Simulation summary

We ran DFT-r2SCAN on Ag2InAl [P4/mmm] and found that its ρλ along the worst axis is 12.5 ×10⁻¹⁶ Ω m².
When Ba2Ga [I4/mmm] is calculated with r²SCAN+rVV10, the ρλ along the worst axis is 51.7 ×10⁻¹⁶ Ω m² and the transport spin polarisation is -5 %.
We ran DFT-r2SCAN on Ta2NbRh [Ama2] and found that its ρλ along the worst axis is 17.0 ×10⁻¹⁶ Ω m².
When Mg8Ga2Sn [C2/m] is calculated with DFT-r2SCAN, the ρλ along the worst axis is 18.3 ×10⁻¹⁶ Ω m².
We ran DFT-r2SCAN on Y2ScAg [Imm2] and found that its ρλ along the worst axis is 21.8 ×10⁻¹⁶ Ω m².
When YAg6Al2 [P4/mmm] is calculated with DFT-r2SCAN, the ρλ along the worst axis is 13.5 ×10⁻¹⁶ Ω m².
We ran DFT-r2SCAN on Co2PtSi2 [P4/mbm] and found that its ρλ along the worst axis is 22.6 ×10⁻¹⁶ Ω m².
We ran DFT-r2SCAN on La3Ir2Cu2Si4 [Immm] and found that its ρλ along the worst axis is 20.1 ×10⁻¹⁶ Ω m².
We ran DFT-r2SCAN on YRhIn [Pnma] and found that its ρλ along the worst axis is 50.6 ×10⁻¹⁶ Ω m².
We ran DFT-r2SCAN on MgZrP [P4/nmm] and found that its ρλ along the worst axis is 599 ×10⁻¹⁶ Ω m².
We ran DFT-r2SCAN on FeNi5Ir2 [Pbam] and found that its ρλ along the worst axis is 9.92 ×10⁻¹⁶ Ω m² and its transport spin polarisation is 55 %.
We ran DFT-r2SCAN on BaRh2Sn3 [Cmcm] and found that its ρλ along the worst axis is 31.3 ×10⁻¹⁶ Ω m².